DFT results

W2P in P21/m was studied in r2SCAN meta-GGA, where its volume of the conventional unit cell (6 atoms) equals 89.10 Å³ and its volume per atom equals 14.85 Å³.
Within r2SCAN meta-GGA, barium platinum oxide (BaPtO3) in #12 is found to have a volume of the conventional unit cell (Z = 4) of 308.1 Å³.
Si2SeS3 in #5 was studied in PET-OMAD-S (machine-learned potential), where its volume of the conventional unit cell equals 273.1 Å³ and its number of formula units Z equals 2.
Within r2SCAN meta-GGA, Zr6Co16Al7 intermetallic in #225 is found to have a volume of the conventional unit cell of 1593 Å³ and a number of atoms in the cell of 116.
Within vdW-DF-cx, tin carbide (Sn3C5) in #215 is found to have a volume of the conventional unit cell of 104.3 Å³, a number of atoms in the cell of 8 and a volume per atom of 13.04 Å³.
beta-RbCrCl3 in #12 was studied in r2SCAN+rVV10 (remark: not the ground state), where its volume of the conventional unit cell (20 atoms) equals 517.5 Å³ and its volume per atom equals 25.87 Å³.
Within r2SCAN meta-GGA, scandium platinum gallium silicide (Sc2Pt4GaSi3) in #115 is found to have a volume of the conventional unit cell of 164.0 Å³ and a number of formula units Z of 1.
Ga4N3Sb in #156 was studied in GGA-PBEsol, where its volume of the conventional unit cell equals 121.4 Å³ and its number of atoms in the cell equals 8.
Sc4Se3S in #65 was studied in r2SCAN meta-GGA, where its volume of the conventional unit cell equals 315.8 Å³ and its number of formula units Z equals 2.
tetragonal CsAgCl2 was studied in GGA-PBEsol, where its volume of the conventional unit cell equals 240.0 Å³ and its number of formula units Z equals 2.
Within r2SCAN+rVV10, InTeCl in #58 is found to have a volume of the conventional unit cell of 382.1 Å³ and a number of atoms in the cell of 12.
Within MACE-MPA-0 (machine-learned potential), La3Zn2Sn2 intermetallic in #71 is found to have a volume of the conventional unit cell of 403.8 Å³, a number of atoms in the cell of 14 and a volume per atom of 28.84 Å³.
manganese indium aluminum phosphide (MnIn17Al18P36) in #6 was studied in GGA-PBEsol, where its volume of the conventional unit cell equals 1625 Å³, its number of formula units Z equals 1 and its volume per atom equals 22.57 Å³.
Within r2SCAN meta-GGA, lanthanum tantalum nitride (LaTa5N4) in #11 is found to have a volume of the conventional unit cell of 273.6 Å³ and a number of formula units Z of 2.
thorium cobalt germanide (ThCo2Ge2) in #139 was studied in r2SCAN meta-GGA, where its volume of the conventional unit cell (Z = 2) equals 166.8 Å³.
Within DFT-LDA, YZn3Al2 intermetallic in #191 is found to have a volume of the conventional unit cell (6 atoms) of 99.14 Å³ and a volume per atom of 16.52 Å³.
Within GFN1-xTB (tight binding), HfTi4V2N7 in R3m is found to have a volume of the conventional unit cell (hexagonal axes) of 369.7 Å³ and a number of formula units Z of 3.
Within r2SCAN meta-GGA, strontium copper fluoride (SrCuF4) in #36 is found to have a volume of the conventional unit cell (24 atoms) of 327.1 Å³.
LaRh2AsP in #107 was studied in SCAN, where its volume of the conventional unit cell equals 183.0 Å³, its number of formula units Z equals 2 and its volume per atom equals 18.30 Å³.
cadmium tantalum aluminum boride (Cd2TaAlB8) in #191 was studied in GGA-PBEsol, where its volume of the conventional unit cell (12 atoms) equals 119.5 Å³.
Within HISS, Ag2CdSnSe4 in Pm is found to have a volume of the conventional unit cell of 226.6 Å³ and a number of formula units Z of 1.
Within MACE-MPA-0 (machine-learned potential), lanthanum niobium oxide (La3NbO7) in #63 is found to have a volume of the conventional unit cell of 670.0 Å³ and a number of atoms in the cell of 44.
Within HSE06+D3, Y2O2BrCl in #99 is found to have a volume of the conventional unit cell of 104.5 Å³, a number of formula units Z of 1 and a volume per atom of 17.42 Å³.
Within rev-vdW-DF2, CdI2-type HfS2 is found to have a volume of the conventional unit cell (3 atoms) of 66.30 Å³.
Within r2SCAN meta-GGA, dysprosium magnesium aluminum boride (Dy4MgAl3B16) in #25 is found to have a volume of the conventional unit cell (24 atoms) of 246.7 Å³.
Within PET-MAD-S 1.6 (machine-learned potential), silver cadmium tin bromide (Ag2CdSnBr6) in #146 is found to have a volume of the conventional unit cell (hexagonal axes, Z = 3) of 886.1 Å³.
Within PET-MAD-S 1.6 (machine-learned potential), ZnGa2S4 in Aem2 is found to have a volume of the conventional unit cell of 587.9 Å³ and a number of formula units Z of 4.
Within r2SCAN meta-GGA, copper platinum germanide (Cu2PtGe) in #123 is found to have a volume of the conventional unit cell (Z = 1) of 53.52 Å³ and a volume per atom of 13.38 Å³.
Cs3Sr2Br4Cl3 in #44 was studied in r2SCAN+rVV10, where its volume of the conventional unit cell (Z = 2) equals 962.6 Å³.
Within PET-MAD-S 1.6 (machine-learned potential), Y3Cu2Ag intermetallic in #123 is found to have a volume of the conventional unit cell of 130.9 Å³ and a number of atoms in the cell of 6.
MgTi3O6 in R-3 was studied in r2SCAN+U, where its volume of the conventional unit cell (hexagonal axes) equals 325.8 Å³ and its number of atoms in the cell equals 30.
MgIr2Sn2 intermetallic in #164 was studied in HISS+SOC, where its volume of the conventional unit cell equals 91.98 Å³ and its number of formula units Z equals 1.